Calculated properties

| crystal | symmetry | method | remark | calculated k-mesh bandgap (can be wider than the actual bandgap, values under 0.1 eV given as 0) [eV] |
|---|---|---|---|---|
| LaNd3Cr4O12 | Pm | PBE+U | 4f levels left out | 3.07 |